Computed values

* Al6Pt3NbTa2 (Cmmm, orthorhombic): PET-OMat-S (machine-learned potential) V/N 15.7 A^3/atom
* Ti2CoCu (P4/mmm): r²SCAN (remark: metallic, and in good metals electrons carry most of the heat) Pugh's ductility index (B/G) 2.22, longitudinal wave velocity 6.07 km s⁻¹, transverse elastic wave velocity v_t 3.22 km s⁻¹, average speed of sound 3.60 km s⁻¹, Debye temperature θ_D 446 K, minimum lattice contribution to the thermal conductivity 1.2 W/m·K
* β-MgCl2 (P-3m1): HSE06 theoretical direct band gap 6.95 eV, theoretical E_g^SOC 6.94 eV [observed: MgCl2 (R-3m): band gap = 9.2 eV]
* PtRuHfMg (F-43m, cubic): r²SCAN Fermi-level density of states g(E_F) in the presence of SOC 0.07 per eV per atom, E_coh (SOC) 5.56 eV per atom
* Zn2Cu3Pd4 (P-3m1, trigonal): r²SCAN reflectance at 450 nm 55 %, reflectance at 550 nm 61 %, reflectance at 633 nm 67 %, reflectance at 650 nm 68 %
* Tb3GaTe2 (Immm): r²SCAN K_0 62 GPa
* LiAgUCl6 (P-31c): r2SCAN+U m* of holes parallel to the (001) plane 4.8 m_e, effective mass of holes in the c direction 9.3 m_e
* AuAgF3 (P21/c, monoclinic): r²SCAN avg. Bader charge (Ag) 0.86 e, avg. Bader charge (Au) 1.01 e, avg. Bader charge (F) -0.63 e
* NbRh (P4/mmm): GGA-PBEsol softest optical mode frequency at q = 0 (negative if unstable) 158.1 cm^-1
* NiMnCrNbTi (Cm, monoclinic): r²SCAN max. atomic moment 3.12 Bohr magnetons, saturation magnetisation μ_0M_s 0.32 T, unsigned degree of spin polarisation at E_F 8 %
* YV0.75Co0.25O3 (Pnma, orthorhombic), random solid solution: r2SCAN+U average magnitude of the local V spin moment (atomic spheres) 1.28 Bohr magnetons, average magnitude of the local Co spin moment (atomic spheres) 2.15 Bohr magnetons
* Ag2MgInS4 (I-4): r²SCAN electric field gradient V_zz at Mg 0.02 ×10²¹ V/m², electric field gradient V_zz at In 0.06 ×10²¹ V/m², η of the EFG at In 0.00, In quadrupolar coupling magnitude 1.04 MHz, highest NQR transition frequency for In 0.174 MHz, electric field gradient V_zz at S 5.59 ×10²¹ V/m²
* ZnV4C2S (P-6m2, hexagonal): r²SCAN modulus of rigidity 120 GPa, modulus of elasticity in tension 295 GPa, Poisson ratio (ν) 0.23, volumetric mass density 5.86 g/cm³, bulk modulus (K) 180 GPa, A^U 0.18
* quadruple perovskite Fe4Cu3TmO12: r²SCAN AFM transition temperature T_N with 4f local moments omitted 614 K, T_MF (4f moments excluded) 851 K, Curie-Weiss temperature Θ_CW (4f moments not included) -893 K, bandwidth of spin-wave excitations 101 meV, highest magnon speed 31 km s⁻¹
* Au2Pd2Ba3Ge4 (Immm, orthorhombic): r²SCAN electric field gradient V_zz at Pd 7.92 ×10²¹ V/m², η of the EFG at Pd 0.06, Pd quadrupolar coupling magnitude 126 MHz, highest NQR transition frequency for Pd 37.9 MHz
* Au3Ba6SbAs2 (Immm, orthorhombic): optB88-vdW V/N 33.8 A^3/atom
* KPr(SO4)2 (P-1): r²SCAN (remark: without LO-TO splitting) highest optical phonon frequency at Γ 1227 cm^-1
* film of zirconia (100) (P42/nmc) on germanium dioxide (100) (P42/mnm): r2SCAN+rVV10 with HSE06 band edges VBO (ZrO2 − GeO2) 2.58 eV, CBO (ZrO2 − GeO2) 4.52 eV
* ZnHg2Te3 (Cc, monoclinic): r2SCAN + SOC (remark: The undoped crystal's own electrons and holes change the coefficient by 10 μV/K or more up to 10¹⁹ per cm³ at 300 K, up to 10¹⁹ at 600 K and up to 10²⁰ at 900 K, and the second set's often at heavier doping and lower temperature too. Those values, of which some even have their sign reversed, hang on the gap, and on giving electrons and holes the same relaxation time. r2SCAN usually makes a gap too narrow. HSE06 gives these bands a gap of 0.38 eV) intrinsic Seebeck coefficient at room temperature -70 μV/K, intrinsic Seebeck coefficient at 600 K -67 μV/K, intrinsic Seebeck coefficient at 900 K -65 μV/K
* TiSiC2 (P-4m2, tetragonal), neutral Si vacancy (VSi), vs. pure elements, 32 atoms/cell: HSE06 (remark: doubtful: it includes the strain energy of another functional's geometry) defect formation energy 8.19 eV
* TiHf3S5Se3 (P3m1): rVV10 elastic constant C44 6.64 GPa, ν (Hill average) 0.270
* Sn3Na2I8 (C2/m, monoclinic): r2SCAN+rVV10 shortest Sn–I bond length 3.08 Å, shortest Na–I bond length 3.12 Å
* BaRh2Sb (R-3m): r2SCAN+rVV10 V/N 24.3 A^3/atom
* Zr2Y2N3 (C2/m, monoclinic): r²SCAN avg. Bader charge (Y) 1.70 e, avg. Bader charge (Zr) 1.28 e, avg. Bader charge (N) -1.99 e
* Ge2Se3S (Fmm2): PET-OMAD-S (machine-learned potential) V/N 20.7 A^3/atom
* Ni2ZrAl (Fm-3m): revTPSS spin magnetic moment μ_S on the nickel atom 0.00 Bohr magnetons
* AlNi3Nb2 (P63/mmc, hexagonal): r²SCAN log-log slope of magnetic moment versus volume 2.45, bulk modulus (K) 197 GPa
* MnLi2SiS4 (I-4, tetragonal): HSE06 theoretical direct band gap 4.05 eV
* AgLiO2 (P42/mmc, tetragonal): r²SCAN V/N 11.5 A^3/atom
* NiCoMnS3 (P21/m): r2SCAN+rVV10 modulus of rigidity 22.5 GPa, modulus of elasticity in tension 55.3 GPa, Poisson ratio (ν) 0.23, volumetric mass density 4.43 g/cm³, bulk modulus (K) 28.5 GPa, A^U 3.9
* SnCu6Ni (Pmma, orthorhombic): r²SCAN theoretical energy gap 0.00 eV
* Al4Zn3Ba2Ge (P-4m2, tetragonal): r²SCAN Ge quadrupolar coupling magnitude 39.0 MHz, highest NQR transition frequency for Ge 6.50 MHz